First-principles data

r2SCAN meta-GGA run on Ba₇CuAu₄ in Cm finished: mean Bader charge (Ba) = 1.09 e, mean Bader charge (Cu) = -1.37 e, mean Bader charge (Au) = -1.57 e